Calculated properties

Crystal, Space group, Theory, Result
C₁₂H₁₆CaK₂N₁₂O₁₆, "C2/m, #12", r2SCAN+rVV10, mean Bader basin volume (K) 20.4 Å³; mean Bader basin volume (Ca) 12.0 Å³; mean Bader basin volume (C) 3.9 Å³; mean Bader basin volume (O) 17.5 Å³; mean Bader basin volume (N) 12.9 Å³; mean Bader basin volume (H) 1.9 Å³
MgPdAu2, I-4m2, r2SCAN, mean Bader basin volume (Mg) 5.5 Å³; mean Bader basin volume (Pd) 18.4 Å³; mean Bader basin volume (Au) 21.1 Å³
NaNpO₂(OH)₂, "P2₁2₁2₁, #19", r2SCAN+U, mean Bader basin volume (Na) 8.8 Å³; mean Bader basin volume (Np) 15.4 Å³; mean Bader basin volume (O) 15.4 Å³; mean Bader basin volume (H) 2.1 Å³
FrAuNpTe₃, "Cmcm, #63", r2SCAN+rVV10, mean Bader basin volume (Fr) 42.4 Å³; mean Bader basin volume (Au) 26.3 Å³; mean Bader basin volume (Np) 21.8 Å³; mean Bader basin volume (Te) 41.5 Å³
Li4Ni3Mn3Te2O16, Cm, r2SCAN+U, mean Bader basin volume (Li) 3.0 Å³; mean Bader basin volume (Ni) 8.7 Å³; mean Bader basin volume (Mn) 7.5 Å³; mean Bader basin volume (Te) 8.9 Å³; mean Bader basin volume (O) 13.0 Å³
La₆Au₂In, "Immm, #71", r2SCAN, mean Bader basin volume (La) 30.8 Å³; mean Bader basin volume (Au) 33.3 Å³; mean Bader basin volume (In) 44.6 Å³
LaSnOTe₂, "P4/nmm, #129", r2SCAN+rVV10, mean Bader basin volume (La) 20.0 Å³; mean Bader basin volume (Sn) 24.7 Å³; mean Bader basin volume (O) 13.4 Å³; mean Bader basin volume (Te) 41.0 Å³
Sc₂MgRh₄In, "R3̄m, #166", r2SCAN, mean Bader basin volume (Sc) 9.8 Å³; mean Bader basin volume (Mg) 5.3 Å³; mean Bader basin volume (Rh) 21.8 Å³; mean Bader basin volume (In) 15.8 Å³
SrFeIrO₅, "P1̄, #2", r2SCAN+U, mean Bader basin volume (Sr) 16.4 Å³; mean Bader basin volume (Fe) 9.8 Å³; mean Bader basin volume (Ir) 11.3 Å³; mean Bader basin volume (O) 13.4 Å³
TlAgBaCl6, P312, r2SCAN+rVV10, mean Bader basin volume (Tl) 17.6 Å³; mean Bader basin volume (Ag) 19.1 Å³; mean Bader basin volume (Ba) 28.3 Å³; mean Bader basin volume (Cl) 32.8 Å³
V2MnCoIr2Al2, P-4m2, r2SCAN, mean Bader basin volume (V) 9.4 Å³; mean Bader basin volume (Mn) 12.5 Å³; mean Bader basin volume (Co) 13.6 Å³; mean Bader basin volume (Ir) 25.0 Å³; mean Bader basin volume (Al) 5.3 Å³
Ca₂Cu₃ZnAs₄, "P4̄m2, #115", r2SCAN, mean Bader basin volume (Ca) 14.0 Å³; mean Bader basin volume (Cu) 14.5 Å³; mean Bader basin volume (Zn) 14.5 Å³; mean Bader basin volume (As) 23.8 Å³
BaP₂, "Pc, #7", r2SCAN+rVV10, mean Bader basin volume (Ba) 27.1 Å³; mean Bader basin volume (P) 26.4 Å³
η-Ti₄Cu₂O, -, r2SCAN, mean Bader basin volume (Ti) 11.5 Å³; mean Bader basin volume (Cu) 18.1 Å³; mean Bader basin volume (O) 10.1 Å³
BiMgIrO₆, "P3̄1c, #163", r2SCAN, mean Bader basin volume (Bi) 14.2 Å³; mean Bader basin volume (Mg) 5.1 Å³; mean Bader basin volume (Ir) 10.7 Å³; mean Bader basin volume (O) 13.0 Å³
Ba3Cr2NbO9, P-3m1, r2SCAN+U, mean Bader basin volume (Ba) 20.1 Å³; mean Bader basin volume (Cr) 7.4 Å³; mean Bader basin volume (Nb) 8.9 Å³; mean Bader basin volume (O) 11.9 Å³
NiInZrSe₃, "Cmcm, #63", r2SCAN, mean Bader basin volume (Ni) 13.2 Å³; mean Bader basin volume (In) 25.5 Å³; mean Bader basin volume (Zr) 13.4 Å³; mean Bader basin volume (Se) 28.0 Å³
Sc₄Co₃Ga₁₆, "P4/mmm, #123", r2SCAN, mean Bader basin volume (Sc) 11.4 Å³; mean Bader basin volume (Co) 13.9 Å³; mean Bader basin volume (Ga) 17.4 Å³
Ca₃AgGa₃Sn₂, "P6̄2m, #189", r2SCAN, mean Bader basin volume (Ca) 14.6 Å³; mean Bader basin volume (Ag) 25.4 Å³; mean Bader basin volume (Ga) 23.3 Å³; mean Bader basin volume (Sn) 36.0 Å³
Ba₅LaSe₆, "C2/m, #12", r2SCAN+rVV10, mean Bader basin volume (Ba) 28.4 Å³; mean Bader basin volume (La) 23.8 Å³; mean Bader basin volume (Se) 40.9 Å³
Nb₂Rh₂GaSb, "I4̄2d, #122", r2SCAN, mean Bader basin volume (Nb) 15.3 Å³; mean Bader basin volume (Rh) 20.8 Å³; mean Bader basin volume (Ga) 16.6 Å³; mean Bader basin volume (Sb) 22.8 Å³
Ba₂Pd₅Cu₅, "Pmmm, #47", r2SCAN, mean Bader basin volume (Ba) 23.3 Å³; mean Bader basin volume (Pd) 18.7 Å³; mean Bader basin volume (Cu) 14.9 Å³
Y₅Rh₂Te, "I4/mcm, #140", r2SCAN, mean Bader basin volume (Y) 18.9 Å³; mean Bader basin volume (Rh) 33.2 Å³; mean Bader basin volume (Te) 41.3 Å³
Ni4IrPd3, I4/mmm, r2SCAN, mean Bader basin volume (Ni) 10.5 Å³; mean Bader basin volume (Ir) 16.5 Å³; mean Bader basin volume (Pd) 14.8 Å³